Calculated properties

1. trigonal Be₄Zn₄S₇Se [P3m1]: PBEsol conventional cell volume 272.3 Å³, number of atoms in the cell 16
2. orthorhombic Rb₂O [Pnma]: optB88-vdW cell volume V (12 atoms) 286.1 Å³
3. rhombohedral AlTi₂N₃ [R3m]: r2SCAN unit-cell volume (hexagonal axes, Z = 6) 358.2 Å³
4. shandite-type Ni3Sn2S2 [R-3m]: PET-OMat-S (machine-learned potential) cell volume (hexagonal axes) 349.4 Å³, number of atoms in the cell 21